formula & symmetry & theory & result \\
\hline
SbOCl₅ & R3 & r2SCAN+D3 & cell volume (hexagonal axes) 1773 Å³; number of atoms in the cell 63 \\
EuTiCr3As5 & P63mc & DFT (r2SCAN) & cell volume 374.4 Å³; number of formula units Z 2 \\
TaAu₂ & Immm & DFT-PBEsol & cell volume (6 atoms) 100.9 Å³ \\
Pb₅S₃Se₂ & Immm & DFT (r2SCAN) & cell volume 555.7 Å³; number of atoms in the cell 20 \\
LaMg₅Ga₂ & Amm2 & r2SCAN+rVV10 & cell volume 365.3 Å³; number of atoms in the cell 16; volume per atom 22.83 Å³ \\
stannite-type Cu₂ZnSiTe₄ & - & r2SCAN+rVV10 & cell volume (16 atoms) 418.7 Å³ \\
cubic caesium lead chloride & Pm-3m & DFT (r2SCAN) & cell volume 182.2 Å³; number of formula units Z 1; volume per atom 36.44 Å³ \\
KInS2 & R-3m & HSE06+D3 & cell volume (hexagonal axes) 273.0 Å³; number of atoms in the cell 12 \\
MgCdTe₂ & Pmc2₁ & hybrid DFT (HSE06) & cell volume 276.1 Å³; number of formula units Z 2 \\
La6Rh3Te & P21/m & DFT (r2SCAN) & cell volume 614.2 Å³; number of formula units Z 2 \\
Rb₄ScCr₂F₁₂ & I4₁md & r2SCAN+U & cell volume (76 atoms) 1210 Å³ \\
Ba₂BiFeS₅ & Pnma & revPBE+D3 & cell volume (Z = 4) 906.5 Å³; volume per atom 25.18 Å³ \\
VGa & P4/mmm & DFT (r2SCAN) & cell volume (Z = 1) 28.72 Å³; volume per atom 14.36 Å³ \\
Zr2HfTiGe4Si4 & C2 & PET-OMat-S (machine-learned potential) & cell volume 405.6 Å³; number of formula units Z 2 \\
RbSi (rubidium monosilicide) & P-62m & AM05 & cell volume 557.2 Å³; number of formula units Z 6 \\
Ge₂STe & P4/mmm & optB88-vdW & cell volume 99.80 Å³; number of atoms in the cell 4 \\
TiTaSn & I4/mmm & rVV10 & cell volume (Z = 4) 240.5 Å³ \\
Ba₂CeRuO₆ & Fm-3m & hybrid DFT (HSE06) & cell volume (40 atoms) 589.1 Å³ \\
ZrSi₂N₄ & R3m & PET-OMAD-S+D3(BJ) (machine-learned potential) & cell volume (hexagonal axes, Z = 6) 418.0 Å³ \\
Sr₂ZnBi₅ & I4mm & r2SCAN+rVV10 & cell volume (Z = 2) 496.0 Å³ \\
Zr₅₄Os₁₇ & Immm & DFT (r2SCAN) & cell volume 2938 Å³; number of atoms in the cell 142 \\
TiRuPdPt & Pmmm & TPSS & cell volume (4 atoms) 58.05 Å³ \\
TiMnSi & Pnma & DFT (r2SCAN) & cell volume (12 atoms) 169.8 Å³; volume per atom 14.15 Å³ \\
Rh₃PtSn & P-1 & DFT (r2SCAN) & cell volume 152.0 Å³; number of atoms in the cell 10 \\
AgSn₄ & Ccce & SevenNet-l3i5 (machine-learned potential) & cell volume (20 atoms) 529.7 Å³ \\
CdIn3GeN5 & C2221 & DFT (r2SCAN) & cell volume (Z = 4) 582.0 Å³ \\
AgNb₃O₈ & C2/c & hybrid DFT (HSE06) & cell volume 604.3 Å³; number of formula units Z 4 \\
Mg₂SeTe & R-3m & r2SCAN+D3(BJ) & cell volume (hexagonal axes) 274.4 Å³; number of atoms in the cell 12 \\
MnB₃ & C2/m & MACE-MPA-0 (machine-learned potential) & cell volume (Z = 4) 114.7 Å³ \\
Ca₄AuZr₃V₈O₃₂ & Cm & DFT (r2SCAN) & cell volume (96 atoms) 1228 Å³ \\
YGaN₂ & P3m1 & DFT-PBEsol & cell volume 58.45 Å³; number of atoms in the cell 4 \\
AgNiCu2Al4 & Pmmm & DFT-PBE & cell volume (Z = 1) 111.1 Å³ \\